First-principles data

Calculations on VWRhPt (space group Pmmm) with DFT-LDA yield a volume of the unit cell of 55.51 Å³ and a number of formula units Z of 1.
Calculations on PbZn4Te3Se2 (space group C2/m) with PET-MAD-S 1.6 (machine-learned potential) yield a volume of the unit cell of 473.2 Å³ and a number of atoms in the cell of 20.
With r2SCAN+SOC, we obtain for Sr6SSe3Te2 (space group C2/m) a volume of the unit cell of 781.8 Å³ and a number of atoms in the cell of 24.
Calculations on trirutile Ta2ZnO6 with r2SCAN meta-GGA yield a volume of the unit cell of 206.5 Å³ and a number of formula units Z of 2.
Calculations on Rh3NbTi2 (space group P4/mmm) with DFT (PBEsol) yield a volume of the unit cell (6 atoms) of 88.36 Å³.
With r2SCAN meta-GGA, we obtain for PdK2H2 (space group I4/mmm) a volume of the unit cell of 206.3 Å³ and a number of formula units Z of 2.
With r2SCAN meta-GGA, we obtain for BaPbSiO6Se (space group P1) a volume of the unit cell of 331.6 Å³, a number of formula units Z of 2 and a volume per atom of 16.58 Å³.
With r2SCAN meta-GGA, we obtain for Mn3ZnS2Te2 (space group Pm) a volume of the unit cell (Z = 1) of 202.8 Å³ and a volume per atom of 25.35 Å³.
With HSE06 hybrid DFT, we obtain for Rh2WO6 (space group P42/mnm) a volume of the unit cell of 191.9 Å³ and a number of atoms in the cell of 18.
With DFT (PBE), we obtain for AlInB2As4 (space group R3m) a volume of the unit cell (hexagonal axes) of 478.2 Å³ and a number of formula units Z of 3.
Calculations on MnFeGe (space group P-3m1) with r2SCAN meta-GGA yield a volume of the unit cell (Z = 2) of 78.72 Å³.
Calculations on Ag8Cr (space group I4/mmm) with r2SCAN meta-GGA yield a volume of the unit cell of 309.8 Å³, a number of formula units Z of 2 and a volume per atom of 17.21 Å³.
With DFT (PBEsol), we obtain for CsTaF6 (space group Fm-3m) a volume of the unit cell of 927.1 Å³ and a number of atoms in the cell of 32.
Calculations on WHfAg2O6 (space group Fm-3m) with r2SCAN meta-GGA yield a volume of the unit cell of 502.9 Å³ and a number of atoms in the cell of 40.
Calculations on NiMg2S3O (space group Amm2) with BEEF-vdW yield a volume of the unit cell (14 atoms) of 231.6 Å³ and a volume per atom of 16.54 Å³.
With PET-OMAD-S (machine-learned potential), we obtain for Bi3Cs3Se5S (space group Cm) a volume of the unit cell of 779.1 Å³ and a number of atoms in the cell of 24.